DFT results

crystal; space group; method; result
Be3CdSe4; P-43m; PBEsol; volume of the conventional unit cell (8 atoms) 156.3 Å³
ordered Sc₀.₅Ga₀.₂₅Al₀.₂₅N; P3m1; SevenNet-0 (machine-learned potential); "volume of the unit cell 102.8 Å³; number of atoms in the cell 8"
K3Ca2SbO6; C2/m; r2SCAN+rVV10; conventional cell volume (24 atoms) 357.8 Å³
KMn₂VCl₈; C2/m; r2SCAN+U+rVV10; unit cell volume (Z = 2) 601.0 Å³
ScPb₂TaS₆; Fm-3m; PET-OMAD-S (machine-learned potential); unit-cell volume (40 atoms) 904.8 Å³
Ba₃PtO₄; I4/mmm; MACE-MPA-0 (machine-learned potential); "volume of the unit cell (16 atoms) 305.8 Å³; volume per atom 19.11 Å³"
InGaO₃; P6₃/mmc; r²SCAN; "unit cell volume 115.8 Å³; number of formula units Z 2"
ScPt₂In; P4/mmm; PBEsol+SOC; "cell volume V 69.22 Å³; number of atoms in the cell 4"
V₂Pb; I4/mmm; r2SCAN+SOC; "volume of the unit cell 98.84 Å³; number of formula units Z 2; volume per atom 16.47 Å³"
Na₃SbS₄; R3c; r²SCAN; conventional cell volume (hexagonal axes, Z = 6) 1140 Å³
Ba₂Ir₂N₃F₃; Fmm2; PBE; "cell volume (40 atoms) 794.1 Å³; volume per atom 19.85 Å³"
ordered W₀.₅Mo₀.₅N; P-3m1; AM05; "cell volume 39.29 Å³; number of atoms in the cell 4"
NiCu₃As₂; P-4m2; MACE-MPA-0 (machine-learned potential); unit cell volume (Z = 1) 84.55 Å³
YFe₃Co₂; P6/mmm; r²SCAN; "unit cell volume 87.06 Å³; number of formula units Z 1"
ScSeS; C2/m; r2SCAN+rVV10; conventional cell volume (Z = 4) 254.9 Å³
Sb₂SSe₂; Pnnm; r²SCAN; "volume of the unit cell (Z = 2) 277.5 Å³; volume per atom 27.75 Å³"
SrIr6B4; P6/mmm; r²SCAN; unit cell volume (Z = 1) 158.0 Å³
Y2C3; I-43d; r²SCAN; cell volume (Z = 8) 560.0 Å³
YbPtZn; Pnma; r²SCAN; unit cell volume (Z = 4) 229.2 Å³
Ca₂ZnAl; Cmcm; PBEsol; "unit cell volume 386.6 Å³; number of atoms in the cell 16"
B3 AlP; -; RPBE; "unit cell volume 170.6 Å³; number of formula units Z 4; volume per atom 21.33 Å³"
Zr₂TaNbGe₂; Immm; r2SCAN+SOC; "cell volume 223.4 Å³; number of formula units Z 2"
Ga₄Si; I4/m; HISS; "cell volume V 174.1 Å³; number of atoms in the cell 10"
Hf₂Fe₂In; Cmmm; r²SCAN; "cell volume 176.9 Å³; number of atoms in the cell 10; volume per atom 17.69 Å³"
Sr₂RuGa; R3m; r²SCAN; unit-cell volume (hexagonal axes, Z = 3) 396.3 Å³
SrMg₆Al₂; P4/mmm; revTPSS; "cell volume 217.9 Å³; number of formula units Z 1; volume per atom 24.21 Å³"
BaSrAuSb; F-43m; HSE06; "unit cell volume 531.5 Å³; number of formula units Z 4"
Mo2Pt4NiSi5; Pm; SevenNet-l3i5 (machine-learned potential); cell volume V (12 atoms) 178.0 Å³
SrAuSi; P-6m2; optPBE-vdW; unit cell volume (3 atoms) 75.19 Å³
Mn₃FeNi₂Ge₂; Fmmm; MACE-MPA-0 (machine-learned potential); "volume of the unit cell 395.4 Å³; number of atoms in the cell 32"
BaZn₂Ga₂; I4/mmm; r²SCAN; "conventional cell volume (Z = 2) 220.1 Å³; volume per atom 22.01 Å³"
TaAu; P4/nmm; PBEsol; volume of the conventional unit cell (4 atoms) 68.79 Å³